DFT results

| formula | space group | system | method | remark | result |
|---|---|---|---|---|---|
| NiCrTiS4 | Imma, #74 | - | r²SCAN | - | enthalpy of formation -1.12 eV/atom |
| Sn4GeTe4Se | R3m, #160 | - | HSE06 + spin-orbit coupling | - | intrinsic Seebeck coefficient at 600 K -58 μV/K; intrinsic Seebeck coefficient at 900 K -43 μV/K |
| MnCl3 | P-1, #2 | - | HSE | - | calculated VBM–CBM gap 2.20 eV |
| CsSnIF2 | Pm, #6 | - | r2SCAN+rVV10 | - | conduction-band effective mass 0.85 m_0 |
| Al5P3Se3 | Pmm2, #25 | - | r2SCAN + spin-orbit coupling | - | intrinsic conductivity per unit relaxation time (σ/τ) at T = 600 K 3.9e-05 ×10¹⁸ per Ω m s; intrinsic conductivity per unit relaxation time (σ/τ) at T = 900 K 0.0038 ×10¹⁸ per Ω m s |
| La3IrNi2Zn3 | P-62m, #189 | - | SevenNet-0 (machine-learned potential) | without LO-TO splitting | top zone-centre optical mode 155 cm-1 |
| rutile SnO2 | P42/mnm | - | r²SCAN | - | magnetic moment 0.00 μB/atom |
| Sr3GaSb3 | Cmce | - | r2SCAN+rVV10 | - | nearest-neighbour bond length d(Ga–Sb) 2.68 Å; nearest-neighbour bond length d(Sr–Ga) 3.22 Å; nearest-neighbour bond length d(Sr–Sb) 3.35 Å |
| BaAgSeF | P4/nmm, #129 | V_Se center | r2SCAN with HSE06 band edges | - | no. of unpaired e⁻ (charge +2) 0.00; no. of unpaired e⁻ (charge +1) 1; no. of unpaired e⁻ (charge 0) 0.00 |
| LuSe5 | Cmcm | +3% biaxial strain in the (010) plane | TM | - | density of states N(E) averaged over approximately E_F ± 0.4 eV 0.568 states/eV per atom |
| Ag2ZnSiS4 | Pmn21 | - | r²SCAN | - | band center of the strongest IR absorption 472 cm-1; integrated molar absorption coefficient of the strongest IR band 570 km/mol; combined IR intensity of all vibrational modes 2472 km/mol; highest polar LO phonon frequency 549 cm-1 |
| Cs2(N3)Br | P4/mbm, #127 | free holes | HSE06 + spin-orbit coupling | - | maximum PF/τ at 300 K 6.7 ×10¹⁰ W/(m K² s); maximum PF/τ at 600 K 11 ×10¹⁰ W/(m K² s); maximum PF/τ at 900 K 13 ×10¹⁰ W/(m K² s) |